{"formula": "Ta2Pb2CS2", "sg": "R-3m", "xc": "vdW-DF3-opt2", "net moment [μB per formula unit]": 0.00}
{"formula": "tetragonal BaHg3Te", "sg": "P4/nmm", "xc": "r2SCAN", "net moment [μB per formula unit]": 0.00}